Computed values

Formula, Space group, Theory, Result
Pt₂ZnGe₂, #164, r2SCAN+SOC, cell volume V (Z = 1) 83.69 Å³
Na8Ni3Ga4, P4/nmm, r2SCAN+rVV10, conventional cell volume 773.1 Å³; number of formula units Z 2; volume per atom 25.77 Å³
SnSiC2, P63mc, PET-OMat-S+D3(BJ) (machine-learned potential), volume of the conventional unit cell (8 atoms) 104.6 Å³
Pd₃Te₄, #221, GGA-PBEsol, cell volume V (7 atoms) 161.5 Å³
Sc4MgC2S, P-6m2, r²SCAN, cell volume V (Z = 1) 140.5 Å³
Hf3Al3C, Fd-3m, r²SCAN, cell volume V 1835 Å³; number of formula units Z 16
TiAl (titanium monoaluminide), #187, AM05, volume of the unit cell 32.55 Å³; number of atoms in the cell 2
SnSi₃C₄, #156, MACE-MPA-0 (machine-learned potential), unit cell volume 95.47 Å³; number of formula units Z 1
CsKMgPb, #40, r²SCAN, volume of the conventional unit cell 719.0 Å³; number of atoms in the cell 16
WMo, #65, revPBE, volume of the conventional unit cell 64.64 Å³; number of formula units Z 2
Ho₆Ni₁₆Si₇, #225, r²SCAN, volume of the conventional unit cell 1574 Å³; number of atoms in the cell 116
vacancy-ordered double perovskite Rb2SnBr6, Fm-3m, r2SCAN+rVV10, cell volume (Z = 4) 1187 Å³
B₂NAs, #160, GGA-PBEsol, "conventional cell volume (hexagonal axes, Z = 3) 116.5 Å³"
Li3BiSe4, I-42m, PET-OMat-S (machine-learned potential), volume of the conventional unit cell (16 atoms) 426.4 Å³
In₂SeS₄, #12, SevenNet-l3i5+D3(BJ) (machine-learned potential), unit cell volume (14 atoms) 343.4 Å³
ScFe, Pm-3m, GGA-PBE, unit cell volume (Z = 1) 31.02 Å³; volume per atom 15.51 Å³
Ba₃Sr₂Ir, #15, r2SCAN+rVV10, conventional cell volume 1194 Å³; number of formula units Z 4; volume per atom 49.76 Å³
Sc₃RuIr₂Pb₃, #189, GGA-PBEsol, unit cell volume (9 atoms) 169.8 Å³
TiCoPtGa, #119, TM, volume of the conventional unit cell 107.5 Å³; number of atoms in the cell 8
RbNa2Bi, Fm-3m, WC, cell volume V 514.3 Å³; number of formula units Z 4
Zr₅Nb, #47, GGA-PBE, unit cell volume (Z = 1) 132.9 Å³; volume per atom 22.16 Å³
Co₂GaF₇, #2, r2SCAN+U, unit cell volume 924.8 Å³; number of formula units Z 8
Ca₄SeS₃, #221, PET-OMAD-S (machine-learned potential), volume of the unit cell 184.5 Å³; number of formula units Z 1; volume per atom 23.06 Å³
CaSrTi₂O₆, #123, rigid-ion Morse (force field), cell volume 117.3 Å³; number of formula units Z 1